Formula & Space group & Theory & Remark & Result \\
\hline
tetragonal TaCo4Ge6 & I-42m & PET-OMat-S (machine-learned potential) & - & volume of the unit cell 326.4 Å³; number of formula units Z 2 \\
Heusler Rh2MnSn & Fm-3m & DFT-r2SCAN & - & volume of the unit cell (16 atoms) 245.0 Å³; volume per atom 15.31 Å³ \\
cubic InZnF3 & Pm-3m & PET-MAD-S 1.6 (machine-learned potential) & - & volume of the unit cell 69.82 Å³; number of atoms in the cell 5 \\
orthorhombic MgPb2Sn2Se5 & Imm2 & r2SCAN+rVV10+SOC & - & volume of the unit cell (20 atoms) 529.8 Å³ \\
trigonal Ba2PtIn6 & P-3m1 & DFT-r2SCAN & - & volume of the unit cell (9 atoms) 256.3 Å³ \\
rhombohedral Hf3TaO & R-3m & DFT-PBEsol & - & volume of the unit cell (hexagonal axes) 255.4 Å³; number of formula units Z 3 \\
tetragonal tin disulfide (SnS2) & I-42d & CHGNet 0.3.0 (machine-learned potential) & doubtful: it relaxed to a cell whose proportions differ from the given one's by over 8% & volume of the unit cell 342.7 Å³; number of formula units Z 4 \\
cubic ordered CsTa0.5Nb0.5O3 & Fm-3m & DFT-PBEsol & - & volume of the unit cell 550.7 Å³; number of atoms in the cell 40 \\